Computed values

The (219) surface of Fe6CoRh2 (I4/mmm) was studied in r2SCAN, where its work function Φ equals 4.2 eV.

Within LDA, HfTiS3Se (P-1) (remark: doubtful: a reported test of magnetic order or of stability may not show what is said of it) is found to have a computed energy of the lowest unoccupied state relative to the highest occupied state of 0.023 eV.

SnBiLaO6 (P-31c) (temp. 600 K) was studied in r2SCAN, where its lattice thermal conductivity along the a axis equals 3.5 W/(m K), its lattice thermal conductivity κl in the b direction equals 3.5 W/(m K) and its lattice part of the thermal conductivity along c equals 2.6 W/(m K).

Sr2MgAu3Sb4 (P-4m2) was studied in r2SCAN+rVV10, where its DOS at the Fermi level (SOC included) equals 0.14 per eV per atom.